Computed values

formula  symmetry  system  method  remark  result
ordered Si0.5Ge0.5O2  #9  (001) plane strained biaxially by +1.6%, remaining dimensions unchanged  r²SCAN  -  E_strained − E_unstrained 1.719 meV/atom; average in-plane stress (tensile positive) 1.086 GPa
L10 CoPt  P4/mmm  +2.4% uniaxial strain along [110], other dimensions held  MACE-MPA-0 (machine-learned potential)  -  E_strained − E_unstrained 8.142 meV/atom; uniaxial stress σ (positive in tension) 7.845 GPa
wurtzite beryllium monosulfide  -  (11-20) plane strained biaxially by +1.5%, remaining dimensions unchanged  SevenNet-l3i5+D3(BJ) (machine-learned potential)  -  E_strained − E_unstrained 4.594 meV/atom; average in-plane stress (tensile positive) 3.391 GPa
AuCu  #221  -1.2% (001) biaxial strain  AM05  doubtful: the k-mesh, or the interpolation on it, may be too coarse  E_strained − E_unstrained -1.057 meV/atom
C4H12Br6O4Ta2  #2  (001) plane strained biaxially by -4.5%, remaining dimensions unchanged  SevenNet-l3i5+D3(BJ) (machine-learned potential)  doubtful: it relaxed to a cell whose proportions differ from the given one's by over 8%  E_strained − E_unstrained 7.930 meV/atom; average in-plane stress (tensile positive) -2.269 GPa